Task: estimate the r2SCAN+rVV10 result for C₁₅H₁₆AlN₃O (P-1).
Answer: H–C nearest-neighbor distance 1.08 Å, shortest N–N distance 1.32 Å, C–O nearest-neighbor distance 1.34 Å, N–C nearest-neighbor distance 1.35 Å, shortest C–C distance 1.37 Å and Al–O nearest-neighbor distance 1.84 Å

Q: What does DFT (r2SCAN) give for V₂W₆Mo (P-3m1)?
A: The density of states at the Fermi energy including spin-orbit interaction is 0.38 per eV per atom.

Task: estimate the r2SCAN+rVV10 result for YPSe2S2 (P-1).
Answer: effective mass of holes at an angle of 20° to [01−1] 1.0 mₑ, effective mass of holes at an angle of 14° to [1−1−1] 1.5 mₑ and effective mass of holes at an angle of 20° to [101] 3.5 mₑ

Task: estimate the DFT (r2SCAN) result for SrGaSi (P6₃/mmc).
Answer: real part of the dielectric function at 633 nm 9.5 and ε″(633 nm) 7.7

Task: estimate the diffusion Monte Carlo on cohesion (with LDA's fixed nodes, against r2SCAN+rVV10) result for Zr2Se3S3 (Pm).
Answer: diffusion Monte Carlo correction to the cohesive energy -0.13 eV/atom

Q: What does r2SCAN+SOC give for MoCr₂Ir₅ (Fmm2)?
A: The magnetic anisotropy energy (MAE) is 0.12 meV per magnetic atom.

Task: estimate the DFT (r2SCAN) result for YPdAuSi₂ (I-4m2).
Answer: ε″ (interband, 3 eV) 13 and ε″ (interband, 5 eV) 8.1

Q: What does r2SCAN+U give for VS₃O₉ (Cc)?
A: The average Bader charge of V is 1.84 e, the average Bader charge of S is 3.44 e and the average Bader charge of O is -1.35 e.